Simulation summary

| Crystal | Symmetry | Theory | Result |
|---|---|---|---|
| ZrSnTe | P4/nmm, tetragonal | r2SCAN+rVV10 | unit-cell volume (Z = 2) 146.0 Å³ |
| Ba₃ZrTi₂O₉ | P3̄m1, trigonal | DFT (PBEsol) | volume of the unit cell 199.3 Å³; number of atoms in the cell 15; volume per atom 13.29 Å³ |